Computed values

At the r²SCAN+rVV10 level, the (100) facet of Ba$_{2}$In$_{5}$P$_{5}$ (Pnma, orthorhombic) (Ba termination above Ba and P) shows an out-of-plane displacement of outer barium atoms (positive away from the slab centre) of -0.31 Å.

According to r²SCAN+rVV10 shifted to the HSE06 gap, KIn$_{2}$Sn$_{2}$Cl$_{7}$ (Imm2, orthorhombic) has a calculated absorption threshold measured from the band-gap energy of 0.01 eV, a direct absorption onset at α = 10 μm⁻¹ of 2.76 eV, a direct absorption coefficient at 589 nm of 0.00 per μm and an ideal solar cell efficiency for a 0.5 μm thick absorber with direct absorption only of 13.3 %.

According to r²SCAN, half-Heusler HfNiSn (F$\bar{4}$3m, cubic) has a Fröhlich coupling constant α for electrons of 0.198, an electron-polaron binding energy E$_{b}$ of 6.1 meV, a conduction-band polaron mass of 0.58 m_e, an α$_{h}$ of 0.239, a polaron binding energy E$_{p}$ (holes) of 7.4 meV and a mean LO phonon frequency ω$_{LO}$ of 31 meV.

According to strained cells' levels (r²SCAN, without spin-orbit coupling), ordered InSb$_{0.5}$P$_{0.5}$ (I$\bar{4}$2d, tetragonal) has a deformation potential Ξ of the conduction band of 7.2 eV.

According to r²SCAN+U, Ce2O3 (P-3m1) (at 300 K) has a phonon thermal conductivity of 3.8 W/(m K), a κ$_{lat}$ without phonon-isotope scattering of 3.8 W/(m K), a lattice thermal conductivity at a crystallite size of 100 nm of 3.1 W/(m K), a lattice thermal diffusivity α$_{L}$ of 1.7 mm²/s, a C$_{V}$ of 2.26 MJ/(m³ K) and an anharmonic phonon linewidth as a percentage of phonon frequency (weighted by heat capacity) of 4.0.

At the r²SCAN level, NiTa$_{2}$O$_{6}$ (C2/m, monoclinic) shows a Θ$_{D}$ (elastic) of 377.9 K.

At the r²SCAN level, LaInGe (Cmcm, orthorhombic) shows an imaginary part of the interband dielectric function at 3 eV of 14 and an imaginary part of the interband dielectric function at 5 eV of 7.7.

According to r²SCAN+rVV10 with HSE06 band edges, the Td-MoTe$_{2}$/GaS monolayer junction (remark: this method failed a lab check: a barrier's change between two contacts, against spectra) has a φ$_{Bn}$ of 1.216 eV and a φ$_{Bp}$ of 2.058 eV.

According to HSE06, Sn on In's site in In3AlN4 (Cm) (site 2a at 0.49 0 0.49) (remark: further charges may be stable) has a donor level (+/0) above E$_{v}$ of 1.40 eV and a donor level (+/0) below E$_{c}$ of 0.01 eV.

According to r²SCAN, LaMgCuZn (F-43m) (remark: metallic, and in good metals electrons carry most of the heat) has an electronic thermal conductivity from the Wiedemann–Franz law at room temperature of 19 W/(m K), a ratio of bulk to shear moduli (K/G) of 2.54, a longitudinal speed of sound of 3.99 km s⁻¹, a transverse sound velocity of 2.03 km s⁻¹, an average sound velocity of 2.27 km s⁻¹, a Debye temperature of 245 K and a glass limit of κ$_{lat}$ of 0.59 W/(m K).

At the r²SCAN level, TaRhPdPt (I$\bar{4}$m2, tetragonal) shows a 11 component of the elastic stiffness tensor in Voigt notation of 345 GPa, a 12 component of the elastic stiffness tensor in Voigt notation of 222 GPa, a 13 component of the elastic stiffness tensor in Voigt notation of 217 GPa, a 33 component of the elastic stiffness tensor in Voigt notation of 385 GPa, a 44 component of the elastic stiffness tensor in Voigt notation of 146 GPa and a 66 component of the elastic stiffness tensor in Voigt notation of 162 GPa.

At the evGW0@r²SCAN level, ScSbNi$_{2}$O$_{6}$ (R3, rhombohedral) (-0.5% equibiaxial strain in (11$\bar{2}$0)) (remark: not the ground state; doubtful: the step to a band edge, which was taken from another method's bands, may not hold here) shows a calculated bandgap energy of 4.35 eV.

At the r²SCAN+rVV10 level, amorphous Si-B-O-N (cation ratio Si:B = 66:34, N/(N+O) = 0.39) (remark: a learned potential made the glass; the cells have voids) shows a harmonic specific heat at 100 K of 0.231 J/(g K), a harmonic specific heat at 150 K of 0.386 J/(g K), a harmonic specific heat at 200 K of 0.526 J/(g K), a harmonic specific heat at 250 K of 0.649 J/(g K), a harmonic specific heat at room temperature of 0.755 J/(g K) and a harmonic specific heat at 400 K of 0.921 J/(g K).

At the r²SCAN+rVV10 level, the (0001) surface of MgMnIn4Se8 (R3m) (ending in In over 4 Se) shows a vacuum work function of 6.21 eV.

According to r²SCAN with HSE06 band edges, a substitutional Sr impurity (Sr$_\text{Ge}$) in Ge (under the most favorable growth conditions for the defect) (remark: further charges may be stable) has a defect formation energy with E$_{F}$ halfway between the VBM and CBM of 3.48 eV.

At the r²SCAN level, RbOH (Cmc2$_{1}$, orthorhombic) shows a B$_{0}$ of 26 GPa.

At the HSE06 level, Na$_{3}$AsS$_{4}$ (I$\bar{4}$3m, cubic) shows a calculated bandgap energy of 2.69 eV.

At the r²SCAN+U level, Y$_{3}$VO$_{6}$ (R$\bar{3}$, rhombohedral) shows a 15 component of the elastic stiffness tensor in Voigt notation of 33.8 GPa.

At the r²SCAN level, Y3PSe2 (Immm) shows an optical dielectric constant (real part, 633 nm) of -1.0 and an absorptive part ε$_{2}$ of the complex permittivity for 633 nm light of 2.3.

At the r²SCAN level, CeAgSn (P6$_{3}$mc, hexagonal) shows a ΔE$_{f}$ of -0.65 eV per atom.

At the r²SCAN+rVV10 level, the (100) surface of Yb(H2PO2)3 (C2/m) (ending in H over 2 H, H and P) shows a γ$_{surf}$ of 0.17 J m-2.

At the PET-OMat-S (machine-learned potential) level, ordered GaTe$_{0.5}$S$_{0.5}$ (R3m, rhombohedral) shows a wavenumber of the lowest-lying optical phonon at the Brillouin zone centre (negative if imaginary) of 54.41 cm^-1.

At the r²SCAN level, Mn$_{6}$GaC (R$\bar{3}$, rhombohedral) shows a magnetic moment of 0.00 μB per atom.

According to HSE06, Fr4Ca3Br10 (I4/mmm) has a calculated bandgap energy of 5.39 eV.